Simulation summary

At the BEEF-vdW level, Zr2Hf3InN4 in Cm shows a cell volume V (20 atoms) of 292.5 Å³ and a volume per atom of 14.63 Å³. At the r2SCAN+SOC level, chalcopyrite cadmium tin phosphide in I-42d shows a cell volume V of 407.9 Å³ and a number of atoms in the cell of 16. According to PBEsol, CdGaBiTe in R3m has a cell volume V (hexagonal axes, 12 atoms) of 392.5 Å³. According to r2SCAN+rVV10, W5Na4S20 in P1 has a cell volume V of 675.7 Å³ and a number of atoms in the cell of 29. According to r2SCAN, Rh2YLa in Amm2 has a cell volume V (Z = 2) of 178.2 Å³ and a volume per atom of 22.28 Å³. According to vdW-DF-cx, sodium metaborate (NaBO2) in R-3c has a cell volume V (hexagonal axes) of 793.4 Å³ and a number of atoms in the cell of 72. At the LDA level, Be4Br6ICl in P1 shows a cell volume V of 303.2 Å³ and a number of formula units Z of 1. At the BEEF-vdW level, Al2CoFe in Fm-3m shows a cell volume V of 187.6 Å³ and a number of formula units Z of 4. At the PET-MAD-S 1.6 (machine-learned potential) level, Al9Sr5 in R-3m shows a cell volume V (hexagonal axes) of 1059 Å³ and a number of atoms in the cell of 42. At the r2SCAN level, CaSrSi2F12 in P2 shows a cell volume V of 188.5 Å³ and a number of formula units Z of 1. At the HSE06 level, InLaOSe2 in P4/nmm shows a cell volume V of 229.3 Å³ and a number of formula units Z of 2. At the PBEsol+U level, 2H-barium manganite in P63/mmc shows a cell volume V (Z = 2) of 135.4 Å³ and a volume per atom of 13.54 Å³. According to LDA, GaB2As2Sb in P3m1 has a cell volume V (Z = 1) of 105.9 Å³. According to PBEsol, In2NiZr6 in P-62m has a cell volume V of 187.7 Å³, a number of atoms in the cell of 9 and a volume per atom of 20.86 Å³. According to PBEsol, Zn4ScY in C2/m has a cell volume V (Z = 2) of 211.0 Å³. According to PBEsol, IrPd3 in Pm-3m has a cell volume V (4 atoms) of 57.34 Å³ and a volume per atom of 14.33 Å³. At the AM05 level, WCu3 in Pm-3m shows a cell volume V of 50.71 Å³ and a number of atoms in the cell of 4. According to PET-OMAD-S (machine-learned potential), KTaO3 in R-3 has a cell volume V (hexagonal axes, 30 atoms) of 452.9 Å³. According to r2SCAN+rVV10, C22H28MnN4O6 in P-1 has a cell volume V of 529.5 Å³ and a number of formula units Z of 1. According to r2SCAN, SnAgLa3S7 in P63 has a cell volume V of 575.3 Å³ and a number of formula units Z of 2. According to r2SCAN, Mn6GeSi in C2/m has a cell volume V of 214.9 Å³ and a number of formula units Z of 2. At the MACE-MPA-0 (machine-learned potential) level, SnO2 in P3221 shows a cell volume V of 174.2 Å³ and a number of formula units Z of 3. According to RPBE, rutile-type ruthenium(IV) oxide has a cell volume V (Z = 2) of 65.31 Å³. At the r2SCAN+rVV10 level, In3AsP2 in Cc shows a cell volume V (24 atoms) of 631.7 Å³.